ZrHf2S3Te3 in P3m1, trigonal
functional: rVV10
conventional cell volume: 241.8 Å³
number of formula units Z: 1
volume per atom: 26.87 Å³

RbCsMgBr2Cl2 in I4mm
functional: PET-OMat-S (machine-learned potential)
conventional cell volume: 471.3 Å³
number of formula units Z: 2

PtSn4 in Ccce
functional: HSE12s
conventional cell volume: 471.0 Å³
number of atoms in the cell: 20

FeCa2H6 in Fm-3m, cubic
functional: PBEsol
conventional cell volume: 331.9 Å³
number of formula units Z: 4
volume per atom: 9.220 Å³